Computed values

RbBa2(N3)5 (P2/c), (10-2) surface, ending in N over RbN and, on the other side, ending in N over N and Ba by DFT (r2SCAN) => average surface formation energy 0.25 J/m², occupied surface-state energy relative to the VBM 0.21 eV, tensile surface stress averaged over both faces and all in-plane directions 0.3 N/m
CuInZrTeSe2 (Cmcm) by r²SCAN+rVV10 => electric field gradient (EFG) V_zz at tellurium nuclei -8.08 ×10²¹ V/m², asymmetry parameter of the electric field gradient at Te 0.76, electric field gradient (EFG) V_zz at selenium nuclei 5.65 ×10²¹ V/m², asymmetry parameter of the electric field gradient at Se 0.00
B4P3Sb (No. 156) by DFT (PBEsol) (remark: without LO-TO splitting) => highest phonon wavenumber at q = 0 (without LO–TO splitting) 793 1/cm
AgRbO2 (No. 15), (100) surface, 13.1 Å thick film by DFT (r2SCAN) => surface energy per unit area 0.5 J/m²
Ga2ZnTeSe3 (No. 1) by r²SCAN and r²SCAN+rVV10 => static dielectric constant ε_0 10
Fe2Rb4S5 (No. 2), (01-1) surface, Rb termination above 2 Rb by r²SCAN+rVV10 => direction-averaged surface stress (tensile positive) 0.1 N/m
Cs2TiH4F10 (P21/c) by DFT (r2SCAN) => hole effective mass along b 18 m₀, hole effective mass at 11° from the a* axis 34 m₀
V6Cr3Mn (P21/m) by DFT (r2SCAN) => V-3d N(E_F) per eV per V atom 0.68, Cr-3d N(E_F) per eV per Cr atom 0.55, Mn-3d N(E_F) per eV per Mn atom 0.37
Zr3TiN (Pm-3m) by DFT (r2SCAN) (remark: metallic, and in good metals electrons carry most of the heat) => K/μ 1.77, longitudinal acoustic velocity 6.35 km/s, transverse elastic wave velocity v_t 3.61 km/s, v_m 4.01 km/s, Debye temperature (Θ_D) 453 K, amorphous limit of the lattice thermal conductivity 1.1 W m⁻¹ K⁻¹
IrSbS (No. 29), calculated at 300 K by DFT (r2SCAN) => phonon thermal conductivity 21 W m⁻¹ K⁻¹, κ_L (isotopically pure) 21 W m⁻¹ K⁻¹, lattice thermal conductivity at a crystallite size of 100 nm 9.5 W m⁻¹ K⁻¹, lattice heat diffusivity 11 mm²/s, ρc_v 2.01 MJ/(m³ K), anharmonic linewidth/frequency (heat-capacity-weighted, %) 0.24
BiK3S3 (No. 198) by r²SCAN+rVV10 => magnetization M 0.0 μB per atom
gadolinium tritelluride (GdTe3) (No. 63) by r²SCAN+rVV10 => density 7.40 g cm⁻³